DFT results

When Ru as a dilute alloying solute in V5SiC2 (space group I4/mcm, no. 140) is calculated with r2SCAN, the solution energy of Ru is 1.09 eV, the enthalpy of solution of Ru at saturation is 2.03 eV and the volume change per Ru solute atom is 0.9 Å3.